compound	symmetry	case	method	remark	computed band gap [eV]
ordered Ta0.5Nb0.5SiC2	P3m1, #156	(10-10) biaxial strain, ε = -4.5%	r2SCAN+rVV10	-	0.0
La2NiPN	P21/m	-	hybrid DFT (HSE06)	-	0.0
K4IBrCl2F4	Amm2, #38	-	ωB97X	-	8.2
lithium iron fluoride LiFeF6	R-3, #148	+3.6% shear, axes [0001] and [11-20]	PBEsol0	-	4.9
Dy3Au3Bi4 intermetallic	I-43d, #220	-	hybrid DFT (HSE06)	4f levels left out	0.7
Sn2HgBi2	P4/mbm	-	hybrid DFT (HSE06)	-	0.0
CaSb3O(PO4)3	P2_1/m, #11	-	hybrid DFT (HSE06)	-	3.2
RhPO4	Cmcm	-	hybrid DFT (HSE06)	-	2.5